| Compound | Space group | Theory | Result |
|---|---|---|---|
| Ta$_{4}$Mn$_{3}$Co | Pmmm, No. 47 | r²SCAN | mean Bader charge (Ta) 0.78 e; mean Bader charge (Mn) -0.75 e; mean Bader charge (Co) -0.85 e |
| La$_{2}$ScAl | P2$_{1}$/m, No. 11 | r²SCAN | mean Bader charge (La) 0.57 e; mean Bader charge (Sc) 0.69 e; mean Bader charge (Al) -1.83 e |
| C$_{6}$H$_{7}$ClIN | Pca2$_{1}$, No. 29 | r2SCAN+rVV10 | mean Bader charge (C) 0.00 e; mean Bader charge (H) 0.26 e; mean Bader charge (N) -1.21 e; mean Bader charge (I) 0.14 e; mean Bader charge (Cl) -0.74 e |
| Hf$_{2}$CrFe$_{3}$ | R$\bar{3}$m, No. 166 | r²SCAN | mean Bader charge (Hf) 1.26 e; mean Bader charge (Cr) -0.19 e; mean Bader charge (Fe) -0.78 e |